At the rVV10 level, ZrSnSe2Te2 in Pm, #6 shows a unit-cell volume (6 atoms) of 182.0 Å³.